Calculated properties

According to DFT (PBE), Ca4SnBi (P4mm) has a unit cell volume of 202.5 Å³ and a number of atoms in the cell of 6.
At the DFT (PBEsol) level, TaNbSe5 (Amm2, orthorhombic) shows a unit cell volume of 386.2 Å³, a number of formula units Z of 2 and a volume per atom of 27.58 Å³.